Simulation summary

According to PET-OMat-S (machine-learned potential), Ru3LaSi2 (space group P6/mmm) (remark: doubtful: it relaxed to a cell whose proportions differ from the given one's by over 8%) has a cell volume V (Z = 1) of 101.5 Å³.
At the HSE06 level, Sr4ZnO5 (space group I4) shows a volume of the unit cell (20 atoms) of 318.7 Å³.
According to r2SCAN+D4, C10H8B2F2 (space group P-1) has a unit-cell volume of 219.1 Å³ and a number of atoms in the cell of 22.
According to r²SCAN, AlTa4Ge (space group I422) has a cell volume of 202.1 Å³ and a number of formula units Z of 2.
According to PBE, Nb3CN2 (space group Immm) has a conventional cell volume of 131.9 Å³ and a number of formula units Z of 2.
At the PET-OMat-S (machine-learned potential) level, Ni3Fe3Cu2 (space group Cmmm) shows a cell volume V (Z = 2) of 182.4 Å³.
According to r²SCAN, LuNa3Si2O7 (space group P63/m) has a unit cell volume (Z = 6) of 1033 Å³ and a volume per atom of 13.24 Å³.
According to r²SCAN, RuSrBa2S6 (space group R-3) (remark: not the ground state; doubtful) has a volume of the unit cell (hexagonal axes) of 793.8 Å³ and a number of formula units Z of 3.